Within r²SCAN, In2Sr [P63/mmc] (remark: without LO-TO splitting) is found to have a highest zone-center phonon of 151 cm-1. Cu2HgSSeSiTe2 [Cm] was studied in PBEsol (remark: without LO-TO splitting), where its highest zone-center phonon equals 440 cm-1.